DFT results

At the r2SCAN+rVV10 level, Sr3CrP3 in Cmce shows a formation energy relative to the convex hull of 23 meV per atom, a cohesion energy of 3.97 eV per atom and a ρ_calc of 3.66 g/cc.

According to PBE0, Mn4Be3Si3O12S in #218 has a C33 of 175 GPa, a C44 of 56.3 GPa and a C66 of 56.3 GPa.

At the r2SCAN+U level, OsMnNa2O6 in #87 shows a partial DOS of Mn 3d states at E_F per eV and Mn atom of 0.17, a partial DOS of Os 5d states at E_F per eV and Os atom of 1.06 and a partial DOS of O 2p states at E_F per eV and O atom of 0.19.

At the DFT-r2SCAN level, Sn3Pd4CaSr2 in #115 shows a ⟨q_Bader⟩(Sr) of 1.42 e, a ⟨q_Bader⟩(Ca) of 1.31 e, a ⟨q_Bader⟩(Pd) of -0.99 e and a ⟨q_Bader⟩(Sn) of -0.06 e.

According to r2SCAN+rVV10, Cd3Rb2Cl8 in #12 has a formation energy relative to the convex hull of 34 meV per atom, a cohesion energy of 2.95 eV per atom and a ρ_calc of 3.36 g/cc.

According to r2SCAN, harmonic, Pu2C3-type La2C3 has a r2SCAN wavenumber of the lowest Γ-point optical phonon (negative when imaginary) of -104 cm⁻¹, a highest Γ-point phonon frequency without LO-TO splitting (r2SCAN) of 1473 cm⁻¹, a minimum r2SCAN phonon frequency at cell-doubling zone-boundary points (negative if imaginary) of -121 cm⁻¹, a largest imaginary phonon frequency (r2SCAN, given as negative, 0 if none) of -121 cm⁻¹ and a highest phonon frequency calculated with r2SCAN of 1473 cm⁻¹.

At the r2SCAN+U level, VMn2O5 in #15 shows a ρ_calc of 4.06 g/cc and a signed distance to the hull of all other phases (positive above) of 35 meV per atom.

According to r2SCAN+rVV10, PtGeO4 in #12 has an average atomic basin volume of platinum from Bader analysis of 12.9 Å³, an average atomic basin volume of germanium from Bader analysis of 6.8 Å³ and an average atomic basin volume of oxygen from Bader analysis of 11.8 Å³.

According to r2SCAN+rVV10, BiAgSrTe3 in #11 has a ⟨q_Bader⟩(Ag) of 0.04 e, a ⟨q_Bader⟩(Sr) of 1.48 e, a ⟨q_Bader⟩(Bi) of 0.90 e and a ⟨q_Bader⟩(Te) of -0.81 e.

At the r2SCAN+U level, V3TiSrO10 in #2 shows a V/N of 13.1 Å3/atom.

At the DFT-r2SCAN level, TiAl4La4SrO15 in #51 shows a V/N of 11.1 Å3/atom.

According to DFT-HSE06, Tl3SeO3F3 in #160 has an E_form of -1.17 eV per atom.

According to DFT-r2SCAN, Tl5Au2Tc in #129 has a largest local moment of 2.15 μB, a saturation magnetization of 0.00 T, a magnitude of the spin polarization at the Fermi level of 0.00 % and a magnetic energy difference ΔE = E_other − E_FM (lowest-energy other order) of -20 meV per magnetic atom.

At the DFT-r2SCAN level, PdNiMg4 in #123 shows a modulus of rigidity of 35.5 GPa, a Young's modulus of 90.0 GPa, a Poisson's ratio σ of 0.27, a ρ_calc of 4.24 g/cc, a hydrostatic bulk modulus of 61.2 GPa and an A_U of 2.4.

At the r2SCAN+rVV10 level, rhombohedral Ga2O3(0001) covered by Bi(01-12) shows a shortest nearest-neighbor distance across the interface of 2.78 angstrom and an interfacial dipole shift of -0.82 eV.

At the DFT-r2SCAN level, Al4Au3Y2Si2 in #65 shows a density of states at the Fermi energy including spin-orbit interaction of 0.29 per eV per atom.